First-principles data

| Formula | Space group | Theory | Result |
|---|---|---|---|
| wurtzite cadmium(II) selenide | No. 186 | PBEsol | unit cell volume 113.0 Å³; number of atoms in the cell 4 |
| layered hexagonal aluminium nitride | - | CHGNet 0.3.0 (machine-learned potential) | unit cell volume (Z = 2) 39.48 Å³; volume per atom 9.870 Å³ |
| Mg9In2O12 | C2/m | r2SCAN | unit cell volume (Z = 2) 470.1 Å³ |
| lead hafnium oxide (PbHfO3) | No. 160 | MACE-MPA-0 (machine-learned potential) | unit cell volume (hexagonal axes) 220.0 Å³; number of atoms in the cell 15; volume per atom 14.67 Å³ |
| BeHg4Se5 | I-4 | HSE06 | unit cell volume (20 atoms) 526.8 Å³ |
| VCa4O5 | No. 87 | r2SCAN+U | unit cell volume (20 atoms) 258.6 Å³ |
| Pd7Se4 | No. 18 | r2SCAN+rVV10 | unit cell volume 380.2 Å³; number of formula units Z 2 |
| Cs2Mg2I5Br | I4/mmm | rev-vdW-DF2 | unit cell volume 762.4 Å³; number of formula units Z 2 |